Crystal, Symmetry, Case, Method, Remark, Result, expt.
NiFeF4, Pnc2, -, r2SCAN+U shifted to the HSE06 gap, -, energy at which direct absorption first reaches 1 per micrometre 3.77 eV; computed absorption onset energy minus bandgap 0.05 eV; energy at which direct absorption first reaches 10 per micrometre 5.73 eV; direct contribution to the absorption coefficient at 589 nm 0.00 per μm; ideal solar conversion efficiency of a 0.5 micron thick PV cell without phonon-assisted absorption 0.3 %, -
orthorhombic Zn3WO6, Pna21, -, r²SCAN, -, theoretical density 7.17 g/cm3; energy relative to competing phases 69 meV per atom; cohesive energy per atom 4.81 eV/atom, -
orthorhombic IrPd2Ga2, Cmmm, -, r²SCAN, -, Ir 5d partial density of states at the Fermi level per eV per Ir atom 0.12; Pd 4d partial density of states at the Fermi level per eV per Pd atom 0.13; Ga 4s partial density of states at the Fermi level per eV per Ga atom 0.025; Ga 4p partial density of states at the Fermi level per eV per Ga atom 0.11, -
monoclinic Mg5ZnO6, C2/m, hydrogen interstitial, DD-RSH-CAM, -, (1+/1−) thermodynamic transition level above the valence band edge 5.74 eV; (1+/1−) thermodynamic transition level below the conduction band edge 1.70 eV, -
orthorhombic ordered MgSe0.75S0.25, Pmn21, -, r2SCAN+rVV10, -, electron effective mass mn* (density of states) 0.23 m₀; effective density of states at the conduction band edge at 300 K 2.8e+18 per cm³; CB1–CB2 separation 1.16 eV; hole effective mass 1.5 m₀; effective hole mass for density of states calculations 2.1 m₀; effective density of states in the valence band at 300 K 7.4e+19 per cm³, -
monoclinic BaCuCoF6, C2, -, r2SCAN+U and HSE06, -, "longitudinal e_max 0.48 C m⁻²; magnitude of dh 3.8 pC/N; highest electromechanical coupling constant K² (thickness mode) 4.4 %; maximum clamped-film piezoelectric constant e31,f 0.79 C m⁻²", -
FeIn2S4, Fd-3m, -, r²SCAN, -, modulus of rigidity 30.3 GPa; tensile modulus 80.3 GPa; Poisson's coefficient ν 0.33; theoretical density 4.56 g/cm3; bulk modulus −V(∂P/∂V) 77.1 GPa; Ranganathan–Ostoja-Starzewski anisotropy index 0.91, "density 4.67 g/cm³ (indite, calculated from X-ray cell)"
FeIr2, Cmcm, -, r²SCAN, -, maximum sphere-projected spin moment 3.12 μ_B, -
monoclinic Tl3Sc2UTe6, C2/m, -, r2SCAN+rVV10, -, magnitude of the U spin magnetic moment with spin-orbit coupling 2.55 μ_B, -
rhombohedral FeTi3S6, R-3, -, r²SCAN, -, bulk modulus 67 GPa, -
gamma-TiCu, -, +2.4% isotropic strain within the (100) plane, HSE, -, lowest optical-branch frequency at the BZ center (negative for an imaginary mode) 174.5 cm^-1, -
monoclinic V5Te8 (20-1), C2/m, -, r²SCAN, -, E_vac − EF 4.51 eV, -
orthorhombic Zn2Ga3Al2, Immm, -, r²SCAN, -, "abs. cross section per particle volume (small sphere in water, 400–700 nm) 4.9 μm²/μm³; abs. cross section per particle volume (small sphere in water, 700–1350 nm) 1.5 μm²/μm³", -
monoclinic Tl2AgTaS4, P21/c, -, r2SCAN+rVV10, -, energy above the convex hull 0.0 meV per atom; cohesive energy per atom 4.29 eV/atom; theoretical density 6.61 g/cm3; formation energy with SOC -0.681 eV/atom, -
hexagonal Nb6NiSn2, P-62m, -, r²SCAN, -, ħω_p 2.46 eV; √⟨v_F²⟩ 2.71 ×10⁵ m/s; ρ0 × λ 23.5 ×10⁻¹⁶ Ω m²; minimum plasma frequency 1.83 eV; plasma frequency along the direction where it is highest 3.39 eV; ρλ along the most favorable axis 12.9 ×10⁻¹⁶ Ω m², -
Cs2HfF6, P-3m1, interstitial H, HSE, -, (1+/1−) thermodynamic transition level above the valence band edge 6.41 eV; (1+/1−) thermodynamic transition level below the conduction band edge 3.17 eV, -
triclinic C14H20N6O8S2Zn, P-1, -, r2SCAN+rVV10, -, bulk modulus 19 GPa, -
quartz (silicon dioxide), P3221, at 8 gigapascals, r²SCAN, -, lowest optical-branch frequency at the BZ center (negative for an imaginary mode) 154.1 cm^-1; orientation-averaged phonon thermal conductivity at 300 K 14.77 W/mK; κph(300 K) perpendicular to the c axis 10.10 W/mK; c-axis lattice thermal conductivity at 300 K 24.12 W/mK; Tr(κL)/3 at 300 K with zero isotopic mass variance 14.83 W/mK, "SiO2 (low-quartz, P3121) at ambient pressure: thermal conductivity 7.6 W/(m K) (298 K, average over crystal directions); SiO2 (quartz, P3121) at ambient pressure: thermal conductivity 0.0621 W/(cm K) (single crystal, in the basal plane, 300 K, recommended values, high purity), thermal conductivity 11.6 W/(m K) (single crystal, along c, 273 K)"
CrPSe3, Pnma, -, r2SCAN+rVV10, -, number of electrons in occupied 3d states per Cr atom 4.8; centroid of the occupied Cr 3d PDOS (E_VBM = 0) -2.15 eV; number of electrons in occupied 3p states per P atom 2.9; number of electrons in occupied 4p states per Se atom 4.4; centroid of the occupied Se 4p PDOS (E_VBM = 0) -3.24 eV, -
monoclinic Ca4Pd3, C2/m, -, r²SCAN, -, "abs. cross section per particle volume (small sphere in water, 400–700 nm) 39 μm²/μm³; abs. cross section per particle volume (small sphere in water, 700–1350 nm) 7.2 μm²/μm³", -
hexagonal CaZnSi, P63/mmc, holes, r2SCAN + spin-orbit coupling, "The undoped crystal's own electrons and holes change the coefficient by 10 μV/K or more up to 10²⁰ per cm³ at 300 K, up to 10²⁰ at 600 K and up to 10²⁰ at 900 K, and the second set's often at heavier doping and lower temperature too. Those values, of which some even have their sign reversed, hang on the overlap, and on giving electrons and holes the same relaxation time. r2SCAN can close a real gap. HSE06 gives these bands no gap", Seebeck coefficient α for a doping density of 1e+18/cm³ at 900 K -25 uV/K; Seebeck coefficient α for a doping density of 1e+19/cm³ at 900 K -24 uV/K; Seebeck coefficient α for a doping density of 1e+20/cm³ at 900 K -16 uV/K; Seebeck coefficient α for a doping density of 1e+21/cm³ at 900 K 39 uV/K, -
orthorhombic HgBeTe2, Pna21, -, r2SCAN+rVV10, -, average atomic basin volume of mercury from Bader analysis 28.0 Å^3; average atomic basin volume of beryllium from Bader analysis 3.0 Å^3; average atomic basin volume of tellurium from Bader analysis 39.9 Å^3, -
orthorhombic Sc5Pd4Si6, Immm, -, r²SCAN, -, thermal pressure coefficient along the a axis at 300 K 3.9 MPa/K; temperature derivative of thermal pressure in the b direction at 300 K 4.0 MPa/K; thermal pressure slope ∂Pth/∂T along c at 300 K 3.9 MPa/K, -
monoclinic SrCu(OH)4·H2O, P2/c, -, r2SCAN shifted to the HSE06 gap, -, refractive index n for 589 nm light polarised almost normal to the a–b plane 1.57; index of refraction along b at a wavelength of 589 nm 1.62; principal refractive index at 589 nm (7° from a) 1.63, -
orthorhombic LiBaMnO3, Cmcm, -, r2SCAN+U, -, energy above the convex hull 18 meV per atom; theoretical density 5.36 g/cm3, -
hexagonal Sc3Zr3RuTe2, P-62m, -, r²SCAN, -, mean atomic volume 21.4 Å^3/atom, -
monoclinic C7H8N2O, P21, -, r2SCAN+rVV10, -, computed band gap 3.86 eV, -
orthorhombic RuBr3 (ruthenium(III) bromide), Pmmn, holes, r2SCAN + spin-orbit coupling, "The undoped crystal's own electrons and holes change the coefficient by 10 μV/K or more up to 10²⁰ per cm³ at 300 K, up to 10²¹ at 600 K and up to 10²¹ at 900 K, and the second set's often at heavier doping and lower temperature too. Those values, of which some even have their sign reversed, hang on the gap, and on giving electrons and holes the same relaxation time. r2SCAN usually makes a gap too narrow. HSE06 gives these bands a gap of 1.11 eV; The holes are so heavy that they may hop rather than move in bands, which the calculation assumes", Seebeck coefficient α for a doping density of 1e+18/cm³ at 900 K -93 uV/K; Seebeck coefficient α for a doping density of 1e+19/cm³ at 900 K -92 uV/K; Seebeck coefficient α for a doping density of 1e+20/cm³ at 900 K -83 uV/K; Seebeck coefficient α for a doping density of 1e+21/cm³ at 900 K 31 uV/K, -
tetragonal Sr2ZnPtO6, I4/m, -, r²SCAN, -, magnitude of the Pt spin magnetic moment with spin-orbit coupling 0.45 μ_B; magnitude of the O spin magnetic moment with spin-orbit coupling 0.14 μ_B; net spin magnetic moment including spin–orbit interaction 1.51 μB per formula unit, -
trigonal BaAgRhF6, P312, -, r²SCAN, -, "effective hole mass parallel to the ab plane 50 m₀; c-axis hole mass mh,c 24 m₀", -
orthorhombic Ca2PtO4, Cmmm, -, BEEF-vdW, -, θD from the mean sound velocity 410.0 K, -
B27 titanium monosilicide, -, -, GGA-PBEsol, -, total magnetic moment per atom 0.00 μB per atom, -